crystal & symmetry & method & direct absorption edge (α = 1 μm⁻¹) [eV] & theoretical absorption onset energy minus bandgap [eV] & direct absorption edge (α = 10 μm⁻¹) [eV] & absorption coefficient at 589 nm from direct transitions [per μm] & theoretical maximum power conversion efficiency of a 0.5 μm thick solar cell from direct absorption [%] \\
\hline
monoclinic Cs$_{2}$Ag$_{2}$SeS & P2$_{1}$/m & r²SCAN+rVV10 shifted to the HSE06 gap & 3.25 & 0.29 & 3.67 & 0.00 & 2.6 \\
triclinic C$_{12}$H$_{13}$CuN$_{3}$O$_{8}$ & P-1 & r²SCAN+rVV10 shifted to the HSE06 gap & 4.10 & 0.45 & 4.60 & 0.00 & 0.1 \\